[DFT (r2SCAN)] NaO6RuSr2 in P2_1/c: convex hull distance ΔE_hull = 29 meV atom⁻¹, energy of cohesion = 4.80 eV/atom, density of states at the Fermi level = 0.43 per eV per atom, unenhanced Sommerfeld coefficient γ = 10.0 mJ/(mol K²), mass density = 4.95 g/cm^3
[PBEsol+DMFT] Pd2Pt2Al in I4/mmm: Sommerfeld parameter γ = 11.825 mJ/(mol K²)
[DFT (r2SCAN)] Na4P3 in Cmcm: isochoric heat capacity CV at T = 50 K = 45.5 J/(mol K), isochoric heat capacity CV at T = 100 K = 106.4 J/(mol K), isochoric heat capacity CV at T = 200 K = 149.1 J/(mol K), isochoric heat capacity CV at T = 298 K = 161.7 J/(mol K), isochoric heat capacity CV at T = 600 K = 171.5 J/(mol K), isochoric heat capacity CV at T = 1000 K = 173.6 J/(mol K)
[DFT (r2SCAN)] GeIn3La4 in Pmm2: convex hull distance ΔE_hull = 42 meV atom⁻¹, energy of cohesion = 4.06 eV/atom, density of states at the Fermi level = 0.51 per eV per atom, unenhanced Sommerfeld coefficient γ = 9.68 mJ/(mol K²), mass density = 6.39 g/cm^3